Simulation summary

* Sr2PtGe3 (Fmmm): r2SCAN ω<sub>p</sub> 3.03 eV, Fermi velocity v<sub>F</sub> (rms) 5.03 ×10⁵ m/s, ρ<sub>0</sub> × λ 28.2 ×10⁻¹⁶ Ω m², lowest free-carrier plasma energy 1.87 eV, plasma frequency along the direction where it is highest 3.64 eV, ρ<sub>0λ</sub> along the best axis 20.1 ×10⁻¹⁶ Ω m²
* LaSc2In3 (P4/mmm), (110) surface, 10.2 Å film: r2SCAN surface energy σ 0.92 J/m2
* Ag3ZrTe4 (P-43m): r2SCAN+rVV10 400–700 nm absorption cross section per volume of a sphere in water in the small-particle limit 4.8 μm²/μm³, 700–1350 nm absorption cross section per volume of a sphere in water in the small-particle limit 7.3 μm²/μm³
* V-Rh-Pt compound V<sub>2</sub>Rh<sub>6</sub>Pt (C2/m, no. 12): r2SCAN colour parameter L* 89, CIELAB a* (+ red, − green) 0.00, yellowness (b*) 0.00, C* 1
* tantalum niobium silicide Ta<sub>2</sub>NbSi<sub>6</sub> (C222, no. 21): HSE06 DOS near E<sub>F</sub> (about ±0.2 eV) 0.265 states/eV per atom
* zirconium aluminum phosphide Zr<sub>6</sub>Al<sub>2</sub>P (P-62m, no. 189), (10-10) surface, 13.0 Å thick film: LDA (remark: doubtful: it includes the strain energy of another functional's geometry) surface energy σ 1.97 J/m2
* γ-GaSe (R3m): r2SCAN and r2SCAN+rVV10 (remark: signs depend on the cell's orientation) linear electrooptic coefficient r22 (electronic only) -2.21 pm/V, linear electrooptic coefficient r33 (electronic only) 0.19 pm/V, linear electrooptic coefficient r51 (electronic only) 0.13 pm/V, linear electrooptic coefficient r13 (electronic only) 0.10 pm/V
* sodium yttrium magnesium fluoride NaYMgF<sub>6</sub> (P3, no. 143): r2SCAN incompressibility 89 GPa
* Ca6MoO8 (Fm-3m): LDA (remark: doubtful: the run may have ended in a false, metastable or unconverged electronic or spin state) DOS near E<sub>F</sub> (about ±0.4 eV) 0.487 states/eV per atom, largest on-site spin moment 0.000 μB
* Cu-Au-Zn compound CuAu<sub>2</sub>Zn<sub>8</sub> (C2/m, no. 12): r2SCAN N(E<sub>F</sub>) 0.25 per eV per atom
* La-Au-Zn-Al compound La<sub>2</sub>Au<sub>4</sub>ZnAl<sub>3</sub> (P-4m2, no. 115): r2SCAN formation energy from the elements -0.77 eV atom⁻¹
* Pb2GeMgTe4 (Cmmm), at 2 GPa: HSE06 (remark: doubtful: the gap is so narrow that the bands may be crossed or inverted) calculated energy band gap 0.10 eV
* P4/nmm Bi2OS2(001) on Fd-3m Si(110), fit 4: r2SCAN+rVV10 work of separation W<sub>sep</sub> 1.21 J/m2, closest atomic contact across the interface 2.12 Å, interface dipole (ID) -0.750 eV
* hafnium zirconium oxide Hf<sub>3</sub>ZrO<sub>8</sub> (P1, no. 1): r2SCAN (remark: signs depend on the cell's orientation) piezoelectric coefficient e11 -0.02 C/m2, piezoelectric coefficient e12 -0.03 C/m2, piezoelectric coefficient e13 0.07 C/m2, piezoelectric coefficient e14 0.01 C/m2, piezoelectric coefficient e15 -0.01 C/m2, piezoelectric coefficient e16 0.66 C/m2
* Zn-Al-Sn compound Zn<sub>11</sub>AlSn (C2/m, no. 12): r2SCAN V<sub>zz</sub>(Al) 0.73 ×10²¹ V/m², EFG asymmetry (Al) 0.33, magnitude of the Al quadrupole coupling constant 2.60 MHz, highest-frequency Al NQR line 0.763 MHz
* Zn-In-Ga compound ZnIn<sub>4</sub>Ga (I422, no. 97): r2SCAN incompressibility 48 GPa